crystal, space group, method, result
PtAuZn2, #25, r²SCAN, per-atom electron population of the occupied Pt(5d) states 9.3; occupied Pt 5d band centre relative to E_F -3.38 eV; per-atom electron population of the occupied Au(5d) states 9.8; occupied Au 5d band centre relative to E_F -5.33 eV; per-atom electron population of the occupied Zn(3d) states 10; occupied Zn 3d band centre relative to E_F -7.74 eV
Ba4Al3TiO4(PO4)4F4, #2, r²SCAN, per-atom electron population of the occupied P(3p) states 1.1; occupied P 3p band centre relative to E_F -5.25 eV; per-atom electron population of the occupied O(2p) states 5.0; occupied O 2p band centre relative to E_F -2.84 eV; per-atom electron population of the occupied F(2p) states 5.7; occupied F 2p band centre relative to E_F -3.43 eV
Mg8CoAg2, #71, r²SCAN, per-atom electron population of the occupied Co(3d) states 8.0; occupied Co 3d band centre relative to E_F -2.17 eV; per-atom electron population of the occupied Ag(4d) states 9.9; occupied Ag 4d band centre relative to E_F -5.54 eV
Na4PoSe, #123, r2SCAN+rVV10, per-atom electron population of the occupied Po(6p) states 5.3; centroid of the occupied Po 6p PDOS (E_VBM = 0) -0.77 eV; per-atom electron population of the occupied Se(4p) states 5.3; centroid of the occupied Se 4p PDOS (E_VBM = 0) -1.19 eV
Hf3Zr3MnBi2, #189, r²SCAN, per-atom electron population of the occupied Bi(6s) states 1.6; occupied Bi 6s band centre relative to E_F -11.90 eV; per-atom electron population of the occupied Bi(6p) states 3.6; occupied Bi 6p band centre relative to E_F -3.62 eV
C2H6AlCl3Se, #57, r2SCAN+rVV10, per-atom electron population of the occupied Al(3p) states 1.5; per-atom electron population of the occupied C(2p) states 3.4; centroid of the occupied C 2p PDOS (E_VBM = 0) -3.93 eV; per-atom electron population of the occupied H(1s) states 0.7; centroid of the occupied H 1s PDOS (E_VBM = 0) -5.45 eV; per-atom electron population of the occupied Se(4p) states 3.9
Mg5AgZn4, #123, r²SCAN, per-atom electron population of the occupied Ag(4d) states 9.9; occupied Ag 4d band centre relative to E_F -5.58 eV; per-atom electron population of the occupied Zn(3d) states 10; occupied Zn 3d band centre relative to E_F -7.71 eV
Y3Pd7Ge4, #12, r²SCAN, per-atom electron population of the occupied Ge(4p) states 3.0; occupied Ge 4p band centre relative to E_F -3.37 eV